Calculated properties

Pt7Ag5 (Pmm2)
functional: r2SCAN meta-GGA
unscreened plasma energy of free electrons: 4.70 eV
least unscreened plasma energy over polarisations: 3.61 eV
lowest plasmon: 23.52 eV
plasmonic quality −ε1/ε2 at 633 nm: 0.77
sunlight absorbed by an opaque piece: 28 %
daylight through a 10 nm film: 25 %

NbVMo (Imma)
functional: r2SCAN meta-GGA
unscreened plasma energy of free electrons: 4.33 eV
least unscreened plasma energy over polarisations: 4.09 eV
lowest plasmon: 10.29 eV
sunlight absorbed by an opaque piece: 38 %
daylight through a 10 nm film: 11 %
width of hyperbolic range: 0.00 eV

YCu2Zn10 (Fmmm)
functional: r2SCAN meta-GGA
unscreened plasma energy of free electrons: 5.47 eV
least unscreened plasma energy over polarisations: 4.95 eV
lowest plasmon: 12.54 eV
plasmonic quality −ε1/ε2 at 633 nm: 0.29
sunlight absorbed by an opaque piece: 31 %
daylight through a 10 nm film: 19 %

Fe3Rh2 (I4/mmm)
functional: r2SCAN meta-GGA
unscreened plasma energy of free electrons: 5.67 eV
least unscreened plasma energy over polarisations: 5.52 eV
lowest plasmon: 8.69 eV
sunlight absorbed by an opaque piece: 40 %
daylight through a 10 nm film: 17 %
width of hyperbolic range: 0.00 eV

MnAu3 (I4/mmm)
functional: r2SCAN meta-GGA
unscreened plasma energy of free electrons: 6.05 eV
plasmonic quality −ε1/ε2 at 633 nm: 0.36
sunlight absorbed by an opaque piece: 33 %
daylight through a 10 nm film: 26 %
mean interband ε2 from 800 to 2500 nm: 35

Ta3RuN (Cmcm)
functional: r2SCAN meta-GGA
unscreened plasma energy of free electrons: 3.77 eV
least unscreened plasma energy over polarisations: 2.95 eV
lowest plasmon: 15.29 eV
sunlight absorbed by an opaque piece: 41 %
daylight through a 10 nm film: 18 %
width of hyperbolic range: 0.00 eV

SrPtZn2Ge (Imm2)
functional: r2SCAN meta-GGA
unscreened plasma energy of free electrons: 5.25 eV
least unscreened plasma energy over polarisations: 4.90 eV
lowest plasmon: 12.77 eV
plasmonic quality −ε1/ε2 at 633 nm: 0.58
sunlight absorbed by an opaque piece: 39 %
daylight through a 10 nm film: 37 %

CaIrSn (P4/nmm)
functional: r2SCAN+rVV10
unscreened plasma energy of free electrons: 3.39 eV
least unscreened plasma energy over polarisations: 2.91 eV
lowest plasmon: 12.44 eV
sunlight absorbed by an opaque piece: 52 %
daylight through a 10 nm film: 30 %
width of hyperbolic range: 0.00 eV

LaCo2P2 (P4/nmm)
functional: r2SCAN meta-GGA
unscreened plasma energy of free electrons: 3.79 eV
least unscreened plasma energy over polarisations: 2.08 eV
lowest plasmon: 16.25 eV
sunlight absorbed by an opaque piece: 50 %
daylight through a 10 nm film: 32 %
width of hyperbolic range: 0.00 eV

Hf2TiIr2In3 (Amm2)
functional: r2SCAN meta-GGA
unscreened plasma energy of free electrons: 2.46 eV
least unscreened plasma energy over polarisations: 1.72 eV
lowest plasmon: 14.35 eV
sunlight absorbed by an opaque piece: 40 %
daylight through a 10 nm film: 18 %
width of hyperbolic range: 0.00 eV

LiPd6Be5 (Immm)
functional: r2SCAN meta-GGA
unscreened plasma energy of free electrons: 5.98 eV
least unscreened plasma energy over polarisations: 5.71 eV
lowest plasmon: 15.96 eV
plasmonic quality −ε1/ε2 at 633 nm: 0.39
sunlight absorbed by an opaque piece: 35 %
daylight through a 10 nm film: 30 %

Sr2Ir2Ga3 (C2/m)
functional: r2SCAN meta-GGA
unscreened plasma energy of free electrons: 3.23 eV
least unscreened plasma energy over polarisations: 2.45 eV
lowest plasmon: 13.34 eV
plasmonic quality −ε1/ε2 at 633 nm: 0.30
sunlight absorbed by an opaque piece: 47 %
daylight through a 10 nm film: 40 %